Al3P2As (Imm2) / GFN1-xTB (tight binding) / unit-cell volume (Z = 2) 257.0 Å³ / volume per atom 21.42 Å³